Compound & Space group & Case & Theory & Remark & Result \\
\hline
amorphous Si4O5N2 & - & Pt on Si's site, mean over sites, Fermi level at the valence band's top, against fcc Pt and Si & r²SCAN & the same calculation in HSE06 failed its lab check in oxides; a learned potential made the glass & defect formation enthalpy in charge state +1 8.95 eV; defect formation enthalpy in charge state 0 8.79 eV; defect formation enthalpy in charge state -1 10.00 eV; defect formation enthalpy in charge state -2 12.74 eV \\
rhombohedral Rb$_2$CdSnBr$_6$ & #148 & - & HSE06 & - & calculated smallest direct gap 2.93 eV; calculated fundamental gap including spin–orbit effects 2.25 eV; calculated smallest same-k valence-to-conduction gap with SOC 2.89 eV \\
tetragonal LaScRuGe$_2$ & #119 & - & r²SCAN & metallic, and in good metals electrons carry most of the heat & bulk/shear modulus ratio 2.20; longitudinal speed of sound 4.92 km s⁻¹; transverse sound velocity 2.62 km s⁻¹; mean acoustic wave velocity 2.93 km s⁻¹; characteristic Debye temperature Θ 319 K; minimal lattice thermal conductivity (k$_{min}$) 0.76 W/mK \\
BaAl4S7 & Pmn21 & S vacancy, site 2a at 0 0.86 0.52 & r2SCAN with HSE06 band edges & further charges may be stable & zero-phonon line energy E$_{ZPL}$ for capture of an electron by the defect with charge +2 2.14 eV; lattice relaxation energy for electron capture by the +2 charge state 1.37 eV; mean phonon energy ħω for electron capture at q = +2 13 meV; lower-bound Huang-Rhys factor for capture of an electron by the defect with charge +2 103.5; classical barrier for nonradiative electron capture in the +2 charge state 0.11 eV; luminescence band maximum for radiative capture of an electron by the defect with charge +2 0.77 eV \\
purple bronze TlMo$_6$O$_{17}$ & - & - & r2SCAN+U & - & volume 16 Å³ per atom \\
monoclinic PON$_9$ & #14 & - & r2SCAN+rVV10 shifted to the HSE06 gap & - & static refractive index n(0) 1.81; electronic contribution to the dielectric constant 3.27; RI at 589 nm 1.85; Δn (long-wavelength limit) 0.317; 589 nm birefringence 0.346; Abbe value 29 \\
orthorhombic IrSb$_2$ & #58 & - & r²SCAN & - & mean imaginary part of the interband dielectric function from 800 to 2500 nm 8.4 \\
CsCu3S2 & P-3m1 & - & r2SCAN+rVV10 shifted to the HSE06 gap & - & direct absorption edge (α = 1 μm⁻¹) 2.86 eV; calculated absorption onset energy minus bandgap 0.27 eV; direct absorption edge (α = 10 μm⁻¹) 2.95 eV; α$_{direct}$ at λ = 589 nm 0.00 per μm; ideal PCE at 0.5 μm absorber thickness (direct transitions only) 5.5 % \\
α-quartz GeO$_2$ & #152 & ($\mathrm{V_{Ge}}$ + $\mathrm{P_{Ge}}$) complex & r²SCAN & P_Ge–v_Ge can rearrange into a lower defect; v_Ge can rearrange into a lower defect & binding energy of the complex for ($\mathrm{P_{Ge}}$–$\mathrm{V_{Ge}}$)′ formed from $\mathrm{P_{Ge}}^{•}$ + $\mathrm{V_{Ge}}$′′ (positive means attraction) 2.02 eV \\
orthorhombic Pd$_5$PtBi$_2$ & #55 & - & r²SCAN & - & N(E$_F$) with SOC 0.87 per eV per atom \\
orthorhombic BaCd$_2$O$_3$ & #59 & - & r²SCAN & - & r2SCAN high-frequency relative permittivity 4.81 \\
rhombohedral CsPt$_2$S$_3$ & #166 & - & r²SCAN & - & modulus of rigidity (G) 16 GPa; modulus of elasticity in tension 43 GPa \\
tetragonal Rh$_2$IrZn$_5$ & #139 & - & r²SCAN & - & interband part of Im ε(ω) at a photon energy of 0.5 eV 64; interband part of Im ε(ω) at a photon energy of 0.75 eV 56; interband part of Im ε(ω) at a photon energy of 1 eV 45; interband part of Im ε(ω) at a photon energy of 1.25 eV 29; interband part of Im ε(ω) at a photon energy of 1.5 eV 20; interband part of Im ε(ω) at a photon energy of 2 eV 21 \\
BaPtZnGa2 & I-4m2 & - & PET-MAD-S 1.6 (machine-learned potential) & - & lowest zone-center optical phonon frequency (negative if imaginary) 36.94 cm-1 \\
tetragonal AgZn$_2$InTe$_4$ & #121 & $\mathrm{V_{Zn}}$ center & r2SCAN+rVV10 with HSE06 band edges & - & charge-state transition level (1-/0) referenced to the VBM 0.12 eV; charge-state transition level (1-/0) under the CBM 1.41 eV; charge-state transition level (2-/1-) referenced to the VBM 0.28 eV; charge-state transition level (2-/1-) under the CBM 1.25 eV \\
monoclinic PbPuBr$_6$ & #12 & - & r2SCAN+rVV10 shifted to the HSE06 gap & - & refractive index at 589 nm at 25° to the c axis 2.05; n (E ∥ b, λ = 589 nm) 2.20; n (λ = 589 nm, E at 41° to a) 2.28 \\